First-principles data

We ran r2SCAN on AsHfPZr (P63mc) and found that its states at Fermi level with spin-orbit coupling is 0.25 per eV per atom.

We ran r2SCAN on Rh4Cu3Sb (I4/mmm) and found that its states at Fermi level with spin-orbit coupling is 1.08 per eV per atom.

We ran r2SCAN+rVV10 on AmCePo6 (Amm2) and found that its states at Fermi level with spin-orbit coupling is 0.88 per eV per atom.

We ran r2SCAN on IrY3 (Pnma) and found that its states at Fermi level with spin-orbit coupling is 0.78 per eV per atom and its cohesive energy with spin-orbit coupling is 5.25 eV/atom.

When Co2CrIr (Ama2) is calculated with r2SCAN, the states at Fermi level with spin-orbit coupling is 0.62 per eV per atom and the cohesive energy with spin-orbit coupling is 4.81 eV/atom.

We ran r2SCAN on PbPt5Si (P4/mmm) and found that its states at Fermi level with spin-orbit coupling is 0.17 per eV per atom.

When InIrMg2 (P63/mmc) is calculated with r2SCAN, the states at Fermi level with spin-orbit coupling is 0.41 per eV per atom.

We ran r2SCAN on Ir2MnW (P4/mmm) and found that its states at Fermi level with spin-orbit coupling is 0.57 per eV per atom and its cohesive energy with spin-orbit coupling is 6.17 eV/atom.

When BiRhSe (P21/c) is calculated with r2SCAN, the states at Fermi level with spin-orbit coupling is 0.17 per eV per atom.

When Ga2Pd9Ta (P4/mmm) is calculated with r2SCAN, the states at Fermi level with spin-orbit coupling is 0.37 per eV per atom.

We ran r2SCAN on B4Ru4Yb (I41/acd) and found that its states at Fermi level with spin-orbit coupling is 0.96 per eV per atom.

We ran r2SCAN on AuGa2Mg8 (C2/m) and found that its states at Fermi level with spin-orbit coupling is 0.32 per eV per atom.

When AuSrZn (P-6m2) is calculated with r2SCAN, the states at Fermi level with spin-orbit coupling is 0.51 per eV per atom.

We ran r2SCAN on Sc2MnPtC (P4/mmm) and found that its states at Fermi level with spin-orbit coupling is 0.32 per eV per atom and its cohesive energy with spin-orbit coupling is 5.58 eV/atom.

When Gd3HgIn2Mg3 (P-62m) is calculated with r2SCAN, the states at Fermi level with spin-orbit coupling is 0.41 per eV per atom.

When Mo3Si4U2 (P21/c) is calculated with r2SCAN, the states at Fermi level with spin-orbit coupling is 0.62 per eV per atom.